Simulation summary

According to DFT-r2SCAN, CaSc₂SiN₄ [Cmcm] has a convex hull distance ΔE_hull of 96 meV per atom, an E_coh of 5.96 eV per atom and a D_calc of 3.76 g/cm^3. According to r2SCAN+rVV10, MnSiS₄ [C2/m] has a convex hull distance ΔE_hull of 40 meV per atom, an E_coh of 4.17 eV per atom and a D_calc of 3.19 g/cm^3. At the r2SCAN+rVV10 level, Ba2MgAs2 [Cmc21] shows a convex hull distance ΔE_hull of 0.0 meV per atom, an E_coh of 3.75 eV per atom and a D_calc of 4.62 g/cm^3. At the r2SCAN+rVV10 level, Tl₂Hg₂PdCl₈ [C2/m] shows a convex hull distance ΔE_hull of 0.0 meV per atom, an E_coh of 2.59 eV per atom, a D_calc of 5.87 g/cm^3 and a formation energy E_f calculated with spin–orbit coupling (SOC) of -0.934 eV per atom. According to r2SCAN+rVV10, K₄Tm₃ScSe₈ [R-3m] has a convex hull distance ΔE_hull of 4 meV per atom and a D_calc of 5.12 g/cm^3. At the r2SCAN+rVV10 level, PtGa₂I₄Br₄ [C2/m] shows a convex hull distance ΔE_hull of 14 meV per atom, an E_coh of 2.79 eV per atom, a D_calc of 5.05 g/cm^3 and a formation energy E_f calculated with spin–orbit coupling (SOC) of -0.593 eV per atom. At the r2SCAN+U level, melilite-type Ca₂CoSi₂O₇ shows a convex hull distance ΔE_hull of 15 meV per atom and a D_calc of 3.33 g/cm^3. According to r2SCAN+rVV10, C₁₇H₁₃ClO₂ [P2₁] has a convex hull distance ΔE_hull of 239 meV per atom, an E_coh of 5.19 eV per atom and a D_calc of 1.45 g/cm^3. At the r2SCAN+U+rVV10 level, K₂NaCuCl₅ [Cmc2₁] shows a convex hull distance ΔE_hull of 34 meV per atom and a D_calc of 2.57 g/cm^3. According to r2SCAN+rVV10, SrCeBr₆ [C2/c] has a convex hull distance ΔE_hull of 42 meV per atom, an E_coh of 3.86 eV per atom and a D_calc of 3.91 g/cm^3. At the r2SCAN+rVV10 level, C₈H₂₀BiCuI₅N [P-1] shows a convex hull distance ΔE_hull of 55 meV per atom, an E_coh of 3.77 eV per atom, a D_calc of 3.52 g/cm^3 and a formation energy E_f calculated with spin–orbit coupling (SOC) of -0.229 eV per atom. At the r2SCAN+U level, Cs2MnV2O6Cl2 [Cmm2] shows a convex hull distance ΔE_hull of 4 meV per atom and a D_calc of 3.56 g/cm^3. At the r2SCAN+U level, SrLa₃NiCoO₈ [Pm] shows a convex hull distance ΔE_hull of 0.0 meV per atom and a D_calc of 6.69 g/cm^3. At the r2SCAN+rVV10 level, Sr3I5Br [P2/m] shows a convex hull distance ΔE_hull of 50 meV per atom, an E_coh of 3.60 eV per atom, a D_calc of 4.00 g/cm^3 and a formation energy E_f calculated with spin–orbit coupling (SOC) of -1.967 eV per atom. At the DFT-r2SCAN level, Cs₂Pt(CN)₄Cl₂ [C2/c] shows a convex hull distance ΔE_hull of 345 meV per atom, an E_coh of 4.91 eV per atom, a D_calc of 3.49 g/cm^3 and a formation energy E_f calculated with spin–orbit coupling (SOC) of -0.355 eV per atom. At the r2SCAN+U level, Sr₃CaMnTi₃O₁₂ [Pma2] shows a convex hull distance ΔE_hull of 18 meV per atom and a D_calc of 4.99 g/cm^3. According to r2SCAN+rVV10, Na3Tl3SnCl8 [R-3m] has a convex hull distance ΔE_hull of 52 meV per atom, an E_coh of 3.17 eV per atom, a D_calc of 4.25 g/cm^3 and a formation energy E_f calculated with spin–orbit coupling (SOC) of -1.506 eV per atom. At the r2SCAN+rVV10 level, C₁₉H₁₄NP [P-1] shows a convex hull distance ΔE_hull of 214 meV per atom, an E_coh of 5.30 eV per atom and a D_calc of 1.34 g/cm^3. At the r2SCAN+rVV10 level, LiPbInCl₆ [P-31c] shows a convex hull distance ΔE_hull of 20 meV per atom, an E_coh of 3.28 eV per atom, a D_calc of 3.94 g/cm^3 and a formation energy E_f calculated with spin–orbit coupling (SOC) of -1.553 eV per atom. At the r2SCAN+rVV10 level, C₃₆H₂₆Cl₂N₂O₈ [P-1] shows a convex hull distance ΔE_hull of 240 meV per atom, an E_coh of 5.27 eV per atom and a D_calc of 1.57 g/cm^3. At the DFT-r2SCAN level, RbLiF2 [C2/c] shows a convex hull distance ΔE_hull of 4 meV per atom, an E_coh of 4.04 eV per atom and a D_calc of 3.48 g/cm^3. At the DFT-r2SCAN level, Fr₂KYF₆ [Fm-3m] shows a convex hull distance ΔE_hull of 0.0 meV per atom, a D_calc of 5.32 g/cm^3 and a formation energy E_f calculated with spin–orbit coupling (SOC) of -3.571 eV per atom. At the r2SCAN+rVV10 level, C₁₃H₁₄O₂S₂ [P-1] shows a convex hull distance ΔE_hull of 188 meV per atom, an E_coh of 4.79 eV per atom and a D_calc of 1.47 g/cm^3. Experiment gives TlTbTe2 (R-3m) a density of 7.31 g/cm³ (α-NaFeO2 type, X-ray density). At the r2SCAN+rVV10 level, TlTbTe₂ [R-3m] (remark: 4f levels left out) shows a convex hull distance ΔE_hull of 0.0 meV per atom, a D_calc of 7.52 g/cm^3 and a formation energy E_f calculated with spin–orbit coupling (SOC) of -1.205 eV per atom.